{"formula": "Pm-3m KMgF3(110) on P63/m Si3N4(10-10)", "xc": "r²SCAN+rVV10", "separation work [J m⁻²]": 1.05, "shortest interfacial contact distance [Å]": 1.68, "interface dipole Δ [eV]": -0.930}
{"formula": "Nd2O2Se (0001)/SnTe (111) interface", "xc": "r²SCAN+rVV10", "separation work [J m⁻²]": 0.31, "shortest interfacial contact distance [Å]": 2.30, "interface dipole Δ [eV]": -0.56}
{"formula": "AlP (111)A/Cu2MgSiSe4 (010) interface", "xc": "r²SCAN+rVV10", "separation work [J m⁻²]": 0.841, "shortest interfacial contact distance [Å]": 2.27, "interface dipole Δ [eV]": 0.0829}
{"formula": "ZrS2 (0001)/CaAgP (10-10) interface", "xc": "r²SCAN+rVV10", "separation work [J m⁻²]": 0.90, "shortest interfacial contact distance [Å]": 2.69, "interface dipole Δ [eV]": 2.05}
{"formula": "NiSi2 (110)/AlSb (110) interface", "xc": "r²SCAN+rVV10", "remark": "this method failed a lab check: work of separation", "separation work [J m⁻²]": 1.22}
{"formula": "CrAgP2Se6 (2L)", "xc": "r²SCAN+rVV10", "remark": "this method failed a lab check: work of separation", "interfacial work of separation [J m⁻²]": 0.259}
{"formula": "cubic GeTe (110)/La2Hf2O7 (110) interface", "xc": "r²SCAN+rVV10", "separation work [J m⁻²]": 0.53, "shortest interfacial contact distance [Å]": 1.83, "interface dipole Δ [eV]": 1.18}
{"formula": "YPt2 (111)/rhombohedral InSe (0001) interface", "xc": "r²SCAN+rVV10", "remark": "this method failed a lab check: work of separation", "separation work [J m⁻²]": 1.47}